Calculated properties

r²SCAN+U predicts that BeMo2O2(P2O7)2 (space group P-421c) has a magnetic moment of 0.00 μB/formula unit.

DFT (r2SCAN) gives PuNiIn5 (space group P4/mmm) a net magnetic moment of 0.00 μB/formula unit.

DFT (PBE) predicts that TaVO4 (space group I-4m2) (remark: other calculations of this phase find no net moment) has a magnetic moment of 1.96 μB/formula unit.

optB86b-vdW gives ThLuO3Cl (space group P4/nmm) a magnetic moment of 0.00 μB/formula unit.

r²SCAN+rVV10 predicts that CoKCl3 (space group P4/mmm) has a net magnetic moment of 0.00 μB per formula unit.

DFT (r2SCAN) gives V2CaO6 (space group C2/m) a total spin moment per formula unit of 0.00 μB.

r²SCAN+rVV10 gives Sb3TeSe6 (space group P21/m) a total magnetic moment of 0.00 μB per formula unit.

hybrid DFT (HSE06) predicts that CaYBiSe4 (space group Pnma) has a total spin moment of 0.00 μB/formula unit.

DFT (r2SCAN) predicts that IrSi (space group P213) has a net moment per formula unit of 0.00 μB.

DFT (r2SCAN) gives FeRu4Si5 (space group R-3m) a net magnetic moment of 0.00 μB per formula unit.

DFT (r2SCAN) gives Zr2CN (space group P4/mmm) a total magnetic moment of 0.00 μB/formula unit.

DFT (PBE) predicts that VBa2KS5 (space group I4/mcm) has a total spin moment of 0.00 μB/formula unit.

DFT (PBEsol) gives Ir6CrMo (space group P4/mmm) a magnetic moment per formula unit of 1.84 μB.

optB86b-vdW gives GaY2I2 (space group R-3m) a total magnetic moment of 0.00 μB per formula unit.

r²SCAN+U gives In2FeBiO6 (space group R3) a net magnetic moment of 0.00 μB/formula unit.

DFT (r2SCAN) predicts that wolframite-type WMgO4 (space group P2/c) has a magnetic moment of 0.00 μB/formula unit.